HSEsol run on Cu2ZnTiS4 (#111) finished: static dielectric constant κ = 11.3
r2SCAN+U and HSE06 run on Fe2TeO6 (P42/mnm) finished: static dielectric constant κ = 16.7
r2SCAN and HSE06 run on Au(BF4)F (#85) finished: static dielectric constant κ = 6.3
r2SCAN meta-GGA run on Sr3Al2P4 (C2/c) finished: static dielectric constant κ = 14.9
r2SCAN meta-GGA run on SrZrV2O8 (#12) finished: static dielectric constant κ = 15.5
r2SCAN and r2SCAN+rVV10 run on RbAuSe (#63) finished: static dielectric constant κ = 7.3
r2SCAN meta-GGA run on KGaSnS4 (#82), (001) biaxial strain, ε_∥ = +1.5%, ε_⊥ = 0 finished: static dielectric constant κ = 7.6
DFT (PBEsol) run on YFCl2 (#15) finished: static dielectric constant κ = 10.5
r2SCAN and HSE06 run on Gd3WO6(BO3) (#173) finished: static dielectric constant κ = 15.6
RPBE run on scheelite-type BaWO4 (#88) finished: static dielectric constant κ = 11.4; vs experiment: static permittivity 8 (ceramic, microwave frequency)
r2SCAN meta-GGA run on Ca2MgCrN4 (Pmn21) finished: static dielectric constant κ = 12.3
r2SCAN and r2SCAN+rVV10 run on CaSn2O3 (Pnma) finished: static dielectric constant κ = 10.9